Calculated properties

formula & symmetry & functional & result \\
\hline
BaAgS2 & C2/m & HSE06 & unit cell volume 415.7 Å³; number of atoms in the cell 16 \\
SiC3 & P-4m2, tetragonal & GGA-PBEsol & unit cell volume (4 atoms) 31.72 Å³ \\
Au2MgSiS4 & Pmn21, orthorhombic & r2SCAN+D4 & unit cell volume (Z = 2) 341.0 Å³; volume per atom 21.31 Å³ \\
SrTiO3 & P4mm & r²SCAN & unit cell volume (Z = 1) 59.76 Å³ \\
LaVN2F2 & Imma & GGA-PBEsol & unit cell volume 381.5 Å³; number of atoms in the cell 24 \\
lead hafnium oxide (Pb2HfO4) & I4/mmm, tetragonal & HSE06 & unit cell volume 215.2 Å³; number of formula units Z 2 \\
palladium silicide (PdSi2) & Pnnm, orthorhombic & r²SCAN & unit cell volume 94.98 Å³; number of atoms in the cell 6; volume per atom 15.83 Å³ \\
Co2Si & Fm-3m & r²SCAN & unit cell volume 142.6 Å³; number of formula units Z 4; volume per atom 11.88 Å³ \\